Calculated properties

When Ba3Ga4O9 (space group P-1) is calculated with an estimate of the branch point (r2SCAN), the E$_{BP}$ − E$_{VBM}$ is 2.71 eV.